DFT results

| Crystal | Space group | Theory | Result |
|---|---|---|---|
| CsCdBiCl6 | P312 | r²SCAN | conventional cell volume (Z = 1) 327.8 Å³ |
| Ta$_3$V$_4$ | I4/mmm | GGA-PBEsol | volume of the unit cell 210.2 Å³; number of atoms in the cell 14; volume per atom 15.02 Å³ |
| Li2V3O7 | P1 | r2SCAN+U | conventional cell volume 124.0 Å³; number of atoms in the cell 12; volume per atom 10.33 Å³ |
| Ca2La4In2SO | I4/mmm | r²SCAN | cell volume 571.1 Å³; number of formula units Z 2; volume per atom 28.55 Å³ |
| Pb$_{16}$PdTi$_{15}$O$_{48}$ | I4mm | r²SCAN | cell volume (160 atoms) 2075 Å³; volume per atom 12.97 Å³ |
| wurtzite ZnSe | P63mc | LAK | unit-cell volume 95.06 Å³; number of atoms in the cell 4 |
| SrAgBi | P6$_3$mc | GGA-PBEsol | unit-cell volume 169.3 Å³; number of atoms in the cell 6 |
| ZrRh$_2$Zn | Fm$\bar{3}$m | rMS-RPBEl | unit cell volume 246.0 Å³; number of formula units Z 4 |
| HfTiNbGa | Cmm2 | BEEF-vdW | volume of the unit cell 144.9 Å³; number of atoms in the cell 8 |
| GeSi5C2 | Pmm2 | SCAN+rVV10 | cell volume V 118.1 Å³; number of atoms in the cell 8 |
| La$_2$W$_4$SiGe$_3$C$_2$ | I4mm | PET-OMAD-S (machine-learned potential) | volume of the conventional unit cell 397.4 Å³; number of formula units Z 2 |
| CdHgTe$_2$ | P3m1 | PET-OMAD-S (machine-learned potential) | cell volume V 137.7 Å³; number of formula units Z 1 |